{"compound": "Ba14SrCa", "space_group": "P4/mmm", "method": "r2SCAN", "relative change in magnetic moment per unit volumetric strain, (dM/M)/(dV/V)": 0.28, "modulus of hydrostatic compression [GPa]": 9.1}
{"compound": "C16H16ClMnN2O3", "space_group": "P2_1", "method": "r2SCAN+rVV10", "maximum integrated spin magnetization within an atomic sphere [μB]": 3.20, "average spin splitting in the highest 1 eV of occupied states [eV]": 0.006, "average spin splitting within 1 eV above the conduction band minimum [eV]": 0.006, "energy by which the best altermagnetic configuration is favored over the best non-altermagnetic one [meV per magnetic atom]": -0.1}
{"compound": "LaTmO3", "space_group": "Pnma", "system": "Tm vacancy, growth conditions giving the lowest defect formation energy", "method": "r2SCAN with HSE06 band edges", "remark": "further charges may be stable", "defect formation energy with E_F halfway between the VBM and CBM [eV]": -0.19}
{"compound": "perovskite strontium hafnium sulfide", "system": "600 K", "method": "r2SCAN", "lattice component of thermal conductivity (κ_l) [W/m-K]": 1.2, "isotopically pure κ_ph [W/m-K]": 1.2, "polycrystalline lattice thermal conductivity (100 nm grain size) [W/m-K]": 1.0, "lattice component of thermal diffusivity [mm²/s]": 0.70, "isochoric heat capacity Cv [MJ/(m³ K)]": 1.74, "heat-capacity-weighted phonon–phonon linewidth in per cent of frequency": 6.4}